At the SevenNet-0 (machine-learned potential) level, Y2CrNiGe4 in Amm2, #38 (remark: not the ground state) shows a unit cell volume (16 atoms) of 299.0 Å³.
At the SCAN+rVV10 level, ordered MgS0.5Te0.5 in I-42d, #122 shows a cell volume of 436.4 Å³ and a number of atoms in the cell of 16.
At the DFT (PBEsol) level, Zr3GaC in Cmcm, #63 shows a unit cell volume (Z = 4) of 345.9 Å³.
At the RPBE level, HfWO5 in Pmn2_1, #31 shows a unit cell volume of 207.9 Å³, a number of atoms in the cell of 14 and a volume per atom of 14.85 Å³.
At the HISS level, LiInSe2 in I41/amd shows a volume of the conventional unit cell (Z = 4) of 347.5 Å³.
At the PET-OMat-S (machine-learned potential) level, Hf2ZrC3 in Cmcm shows a volume of the unit cell of 304.9 Å³ and a number of formula units Z of 4.
According to DFT (r2SCAN), ScIr4Zn8 in I4/mmm, #139 has a cell volume V of 397.3 Å³, a number of formula units Z of 2 and a volume per atom of 15.28 Å³.
According to DFT (r2SCAN), LaAgGaIn in F-43m, #216 has a cell volume V of 372.0 Å³, a number of formula units Z of 4 and a volume per atom of 23.25 Å³.
At the PET-MAD-S 1.6 (machine-learned potential) level, Cs3KAc4Cl16 in R-3m, #166 shows a unit cell volume (hexagonal axes) of 2421 Å³, a number of formula units Z of 3 and a volume per atom of 33.63 Å³.
At the hybrid DFT (HSE06) level, NaLi2Sb in Fm-3m, #225 shows a cell volume (16 atoms) of 313.6 Å³ and a volume per atom of 19.60 Å³.
According to DFT (r2SCAN), pyrite-type CdS2 in Pa-3, #205 has a cell volume V (Z = 4) of 255.6 Å³ and a volume per atom of 21.30 Å³.
According to MS2, orthorhombic SiSe2 has a unit-cell volume of 385.0 Å³ and a number of formula units Z of 4.